Calculations on tetragonal V$_{3}$Cr$_{2}$Ru [P4/mmm, #123] with r²SCAN yield a vanadium 3d occupation number per atom of 3.8, a centre of gravity of the occupied V 3d states with respect to the Fermi energy of -2.01 eV, a chromium 3d occupation number per atom of 5.2, a centre of gravity of the occupied Cr 3d states with respect to the Fermi energy of -1.80 eV, a ruthenium 4d occupation number per atom of 7.3 and a centre of gravity of the occupied Ru 4d states with respect to the Fermi energy of -3.34 eV.
Calculations on hexagonal Ce$_{2}$Ni$_{12}$As$_{7}$ [P$\bar{6}$, #174] with r²SCAN yield a cerium 5d occupation number per atom of 2.6, a centre of gravity of the occupied Ce 5d states with respect to the Fermi energy of -3.27 eV, a cerium 4f occupation number per atom of 1.1, a centre of gravity of the occupied Ce 4f states with respect to the Fermi energy of -0.54 eV, a nickel 3d occupation number per atom of 8.9 and a centre of gravity of the occupied Ni 3d states with respect to the Fermi energy of -2.05 eV.
Calculations on tetragonal Ba$_{2}$YTi$_{3}$O$_{8}$ [P4/mmm, #123] with r2SCAN+U yield a barium 5p occupation number per atom of 5.9, a centre of gravity of the occupied Ba 5p states with respect to the Fermi energy of -13.70 eV, an yttrium 4d occupation number per atom of 1.4, a centre of gravity of the occupied Y 4d states with respect to the Fermi energy of -5.10 eV, a titanium 3d occupation number per atom of 2.2 and a centre of gravity of the occupied Ti 3d states with respect to the Fermi energy of -4.55 eV.
With r²SCAN, we obtain for orthorhombic FeNiCuGe$_{2}$ [Pmma, #51] a germanium 4s occupation number per atom of 1.5, a centre of gravity of the occupied Ge 4s states with respect to the Fermi energy of -9.42 eV, a germanium 4p occupation number per atom of 3.0 and a centre of gravity of the occupied Ge 4p states with respect to the Fermi energy of -4.12 eV.
Calculations on trigonal La$_{2}$Pd$_{3}$AuSn$_{2}$ [P3m1, #156] with r²SCAN yield a lanthanum 5d occupation number per atom of 2.1, a centre of gravity of the occupied La 5d states with respect to the Fermi energy of -2.59 eV, a lanthanum 4f occupation number per atom of 0.2, a centre of gravity of the occupied La 4f states with respect to the Fermi energy of -2.24 eV, a palladium 4d occupation number per atom of 9.3 and a centre of gravity of the occupied Pd 4d states with respect to the Fermi energy of -3.12 eV.
With r²SCAN, we obtain for monoclinic Zr$_{2}$W$_{4}$Al$_{3}$C$_{3}$ [C2/c, #15] a zirconium 4d occupation number per atom of 3.0, a centre of gravity of the occupied Zr 4d states with respect to the Fermi energy of -2.90 eV, a tungsten 5d occupation number per atom of 4.9, a centre of gravity of the occupied W 5d states with respect to the Fermi energy of -3.65 eV, an aluminum 3p occupation number per atom of 2.4 and a centre of gravity of the occupied Al 3p states with respect to the Fermi energy of -3.67 eV.
With r2SCAN+rVV10, we obtain for monoclinic C$_{8}$H$_{14}$N$_{4}$O$_{4}$S$_{2}$Zn [C2/c, #15] a zinc 3d occupation number per atom of 10, a normalized first moment of the occupied Zn 3d projected density of states about the VBM of -5.02 eV, a carbon 2p occupation number per atom of 2.4, a normalized first moment of the occupied C 2p projected density of states about the VBM of -5.49 eV, an oxygen 2p occupation number per atom of 4.8 and a normalized first moment of the occupied O 2p projected density of states about the VBM of -3.36 eV.
Calculations on gray As with r2SCAN+rVV10 yield an arsenic 4s occupation number per atom of 1.8, a centre of gravity of the occupied As 4s states with respect to the Fermi energy of -11.32 eV, an arsenic 4p occupation number per atom of 3.2 and a centre of gravity of the occupied As 4p states with respect to the Fermi energy of -4.34 eV.
With r²SCAN, we obtain for fluorite-type PtAl$_{2}$ [Fm$\bar{3}$m, #225] a platinum 5d occupation number per atom of 9.1, a centre of gravity of the occupied Pt 5d states with respect to the Fermi energy of -4.40 eV, an aluminum 3p occupation number per atom of 2.0 and a centre of gravity of the occupied Al 3p states with respect to the Fermi energy of -3.86 eV.
Calculations on monoclinic Ta$_{4}$Nb$_{2}$Ge$_{3}$C$_{3}$ [C2/c, #15] with r²SCAN yield a tantalum 5d occupation number per atom of 3.9, a centre of gravity of the occupied Ta 5d states with respect to the Fermi energy of -3.72 eV, a niobium 4d occupation number per atom of 4.2, a centre of gravity of the occupied Nb 4d states with respect to the Fermi energy of -3.47 eV, a germanium 4s occupation number per atom of 1.4 and a centre of gravity of the occupied Ge 4s states with respect to the Fermi energy of -9.21 eV.
Calculations on monoclinic KNaTlI$_{3}$ [P2$_{1}$/m, #11] with r2SCAN+rVV10 yield a potassium 3p occupation number per atom of 6.0, a normalized first moment of the occupied K 3p projected density of states about the VBM of -13.18 eV, a thallium 6s occupation number per atom of 1.9, a normalized first moment of the occupied Tl 6s projected density of states about the VBM of -4.07 eV, a thallium 6p occupation number per atom of 1.0 and an iodine 5p occupation number per atom of 5.5.
With r2SCAN+U, we obtain for monoclinic KMo$_{3}$O$_{6}$(PO$_{4}$)$_{2}$ [P2$_{1}$/m, #11] an oxygen 2p occupation number per atom of 4.8 and a normalized first moment of the occupied O 2p projected density of states about the VBM of -3.66 eV.
Calculations on tetragonal Y$_{5}$Ru [P4/mmm, #123] with r²SCAN yield an yttrium 4d occupation number per atom of 2.0, a centre of gravity of the occupied Y 4d states with respect to the Fermi energy of -1.31 eV, a ruthenium 4d occupation number per atom of 7.5 and a centre of gravity of the occupied Ru 4d states with respect to the Fermi energy of -2.01 eV.
With r2SCAN+rVV10, we obtain for rhombohedral Sr$_{2}$MgRh [R3m, #160] a rhodium 4d occupation number per atom of 9.1 and a centre of gravity of the occupied Rh 4d states with respect to the Fermi energy of -1.75 eV.
Calculations on AgSr2N [R3m] with r2SCAN+rVV10 yield a silver 4d occupation number per atom of 9.9, a normalized first moment of the occupied Ag 4d projected density of states about the VBM of -4.26 eV, a nitrogen 2p occupation number per atom of 4.8 and a normalized first moment of the occupied N 2p projected density of states about the VBM of -0.92 eV.
Calculations on orthorhombic ScMg [Pmmn, #59] with r²SCAN yield a scandium 3d occupation number per atom of 2.0 and a centre of gravity of the occupied Sc 3d states with respect to the Fermi energy of -0.83 eV.
Calculations on orthorhombic YAg$_{2}$InS$_{4}$ [Imma, #74] with r²SCAN yield a silver 4d occupation number per atom of 9.9, a normalized first moment of the occupied Ag 4d projected density of states about the VBM of -2.96 eV, an yttrium 4d occupation number per atom of 1.7, an indium 5s occupation number per atom of 0.9, a normalized first moment of the occupied In 5s projected density of states about the VBM of -6.17 eV and an indium 5p occupation number per atom of 1.5.
With r2SCAN+rVV10, we obtain for monoclinic Ba$_{8}$IrAu$_{2}$ [C2/m, #12] a barium 5p occupation number per atom of 6.0, a centre of gravity of the occupied Ba 5p states with respect to the Fermi energy of -14.38 eV, an iridium 5d occupation number per atom of 8.8, a centre of gravity of the occupied Ir 5d states with respect to the Fermi energy of -1.99 eV, a gold 5d occupation number per atom of 9.8 and a centre of gravity of the occupied Au 5d states with respect to the Fermi energy of -4.85 eV.
Calculations on triclinic Cs$_{3}$H$_{2}$I$_{3}$ [P$\bar{1}$, #2] with r2SCAN+rVV10 yield a cesium 5p occupation number per atom of 6.0, a normalized first moment of the occupied Cs 5p projected density of states about the VBM of -7.38 eV, a hydrogen 1s occupation number per atom of 1.0, a normalized first moment of the occupied H 1s projected density of states about the VBM of -5.47 eV, an iodine 5p occupation number per atom of 5.7 and a normalized first moment of the occupied I 5p projected density of states about the VBM of -0.61 eV.
With r²SCAN, we obtain for cubic MnNiCuIn [F$\bar{4}$3m, #216] a manganese 3d occupation number per atom of 5.6, a centre of gravity of the occupied Mn 3d states with respect to the Fermi energy of -3.13 eV, a nickel 3d occupation number per atom of 9.0, a centre of gravity of the occupied Ni 3d states with respect to the Fermi energy of -1.77 eV, a copper 3d occupation number per atom of 9.7 and a centre of gravity of the occupied Cu 3d states with respect to the Fermi energy of -3.48 eV.
With r2SCAN+rVV10, we obtain for monoclinic C$_{12}$H$_{14}$N$_{2}$NiO$_{4}$ [C2/c, #15] a nitrogen 2p occupation number per atom of 3.8, a normalized first moment of the occupied N 2p projected density of states about the VBM of -5.52 eV, a hydrogen 1s occupation number per atom of 0.7, a normalized first moment of the occupied H 1s projected density of states about the VBM of -6.02 eV, a nickel 3d occupation number per atom of 8.3 and a normalized first moment of the occupied Ni 3d projected density of states about the VBM of -1.34 eV.
With r2SCAN+rVV10, we obtain for LiLaSnTe3 [P21/m] a tellurium 5s occupation number per atom of 1.7, a normalized first moment of the occupied Te 5s projected density of states about the VBM of -10.93 eV, a tellurium 5p occupation number per atom of 4.6 and a normalized first moment of the occupied Te 5p projected density of states about the VBM of -2.38 eV.
With r²SCAN, we obtain for CaLaAuGe [F-43m] a germanium 4s occupation number per atom of 1.5, a centre of gravity of the occupied Ge 4s states with respect to the Fermi energy of -8.13 eV, a germanium 4p occupation number per atom of 3.4 and a centre of gravity of the occupied Ge 4p states with respect to the Fermi energy of -1.69 eV.
Calculations on monoclinic BaAgAuGeS$_{4}$ [C2, #5] with r2SCAN+rVV10 yield a germanium 4s occupation number per atom of 1.2, a normalized first moment of the occupied Ge 4s projected density of states about the VBM of -11.37 eV, a germanium 4p occupation number per atom of 2.2, a sulfur 3p occupation number per atom of 4.8 and a normalized first moment of the occupied S 3p projected density of states about the VBM of -3.85 eV.
Calculations on tetragonal KAu$_{3}$In$_{4}$ [P4/mmm, #123] with r²SCAN yield a potassium 3p occupation number per atom of 6.0, a centre of gravity of the occupied K 3p states with respect to the Fermi energy of -14.47 eV, a gold 5d occupation number per atom of 9.6, a centre of gravity of the occupied Au 5d states with respect to the Fermi energy of -4.77 eV, an indium 5s occupation number per atom of 1.3 and a centre of gravity of the occupied In 5s states with respect to the Fermi energy of -5.25 eV.
With r2SCAN+U, we obtain for rhombohedral Cs$_{3}$Pu$_{2}$Cl$_{9}$ [R$\bar{3}$c, #167] a cesium 5p occupation number per atom of 6.0, a normalized first moment of the occupied Cs 5p projected density of states about the VBM of -7.59 eV, a plutonium 6d occupation number per atom of 1.8, a plutonium 5f occupation number per atom of 5.2, a normalized first moment of the occupied Pu 5f projected density of states about the VBM of -0.60 eV and a chlorine 3p occupation number per atom of 5.5.
Calculations on orthorhombic KMgAsO$_{4}$·6H$_{2}$O [Pmn2$_{1}$, #31] with r2SCAN+rVV10 yield a potassium 3p occupation number per atom of 6.0, a normalized first moment of the occupied K 3p projected density of states about the VBM of -11.44 eV, a hydrogen 1s occupation number per atom of 0.4, a normalized first moment of the occupied H 1s projected density of states about the VBM of -6.43 eV, an arsenic 4s occupation number per atom of 0.5 and a normalized first moment of the occupied As 4s projected density of states about the VBM of -7.63 eV.
With r²SCAN, we obtain for tetragonal LaPtGeSi$_{2}$ [I4mm, #107] a germanium 4s occupation number per atom of 1.3, a centre of gravity of the occupied Ge 4s states with respect to the Fermi energy of -9.16 eV, a germanium 4p occupation number per atom of 2.8, a centre of gravity of the occupied Ge 4p states with respect to the Fermi energy of -3.91 eV, a silicon 3p occupation number per atom of 2.6 and a centre of gravity of the occupied Si 3p states with respect to the Fermi energy of -4.20 eV.
Calculations on La3Au2 [I4/mmm] with r²SCAN yield a lanthanum 5d occupation number per atom of 2.2, a centre of gravity of the occupied La 5d states with respect to the Fermi energy of -1.79 eV, a lanthanum 4f occupation number per atom of 0.2, a centre of gravity of the occupied La 4f states with respect to the Fermi energy of -1.66 eV, a gold 5d occupation number per atom of 9.5 and a centre of gravity of the occupied Au 5d states with respect to the Fermi energy of -4.84 eV.
With r²SCAN, we obtain for cubic Fr$_{2}$RbIrF$_{6}$ [Fm$\bar{3}$m, #225] a rubidium 4p occupation number per atom of 6.0, a normalized first moment of the occupied Rb 4p projected density of states about the VBM of -10.49 eV, an iridium 5d occupation number per atom of 7.0, a normalized first moment of the occupied Ir 5d projected density of states about the VBM of -1.72 eV, a fluorine 2p occupation number per atom of 5.7 and a normalized first moment of the occupied F 2p projected density of states about the VBM of -4.79 eV.
Calculations on monoclinic Cs$_{2}$Cu$_{2}$AuBr$_{6}$ [C2/m, #12] with r2SCAN+rVV10 yield a cesium 5p occupation number per atom of 6.0, a centre of gravity of the occupied Cs 5p states with respect to the Fermi energy of -8.05 eV, a copper 3d occupation number per atom of 9.7, a centre of gravity of the occupied Cu 3d states with respect to the Fermi energy of -1.62 eV, a gold 5d occupation number per atom of 9.6 and a centre of gravity of the occupied Au 5d states with respect to the Fermi energy of -3.53 eV.
Calculations on orthorhombic La$_{2}$NiIr [Amm2, #38] with r²SCAN yield an iridium 5d occupation number per atom of 8.1 and a centre of gravity of the occupied Ir 5d states with respect to the Fermi energy of -2.48 eV.